La4O5Se2 (space group C2/m) by r²SCAN+rVV10 -> density 6.24 g cm⁻³, signed distance to the hull of all other phases (positive above) 157 meV per atom, cohesive energy Ec 6.46 eV per atom